* AuHS (space group Aem2), two-dimensional crystal, 2 layers: rVV10 energy of cleavage 0.44 J/m2
* WMoS₂Se₂ (space group Pmc2₁), two-dimensional crystal, 1 layer: PET-OMat-S+D3(BJ) (machine-learned potential) energy of cleavage 0.51 J/m2
* MnS₆F₂ (space group C2/m), two-dimensional crystal, 2 layers: HSE06+D3 (remark: not the ground state) energy of cleavage 0.28 J/m2
* InSb₃S₆ (space group P2₁/m), two-dimensional crystal, 2 layers: rVV10 (remark: doubtful: the cells may differ in a second way, such as a distortion that only some of them made, so their differences needn't come from the stated change) energy of cleavage 0.13 J/m2
* AsSeCl (space group P3m1), two-dimensional crystal, 1 layer: r2SCAN+D3(BJ) energy of cleavage 0.31 J/m2
* Hf3Ti2S4Se6 (space group Cm), sheet, 2 layers: rVV10 energy of cleavage 0.41 J/m2
* ZrSn₄S₁₀ (space group C2/m), two-dimensional crystal, 2 layers: r2SCAN+D3(BJ)-ATM energy of cleavage 0.25 J/m2
* BSe (space group P3̄m1), two-dimensional crystal, 3 layers: HSE06+D3 energy of cleavage 0.22 J/m2
* NbCr2Se6 (space group C2/m), sheet, 2 layers: r2SCAN+rVV10 energy of cleavage 0.44 J/m2
* NbSn2S6 (space group C2/m), sheet, 1 layer: r2SCAN+D3(BJ) energy of cleavage 0.32 J/m2
* ZrF4 (space group Ccce), sheet, 3 layers: r2SCAN+D3(BJ) energy of cleavage 0.25 J/m2
* PtS₂ (space group P6₃mc), two-dimensional crystal, 1 layer: rev-vdW-DF2 energy of cleavage 0.35 J/m2
* MgPbBr4 (space group P2/m), sheet, 2 layers: r2SCAN+rVV10 energy of cleavage 0.19 J/m2
* InSbS (space group C2/m), two-dimensional crystal, 2 layers: rVV10 energy of cleavage 0.39 J/m2
* TiSTe (space group P2/m), two-dimensional crystal, 2 layers: DFT (LDA) energy of cleavage 0.31 J/m2
* Ga₂S₃ (space group Cmc2₁), two-dimensional crystal, 1 layer: PET-OMAD-S+D3(BJ) (machine-learned potential) energy of cleavage 0.49 J/m2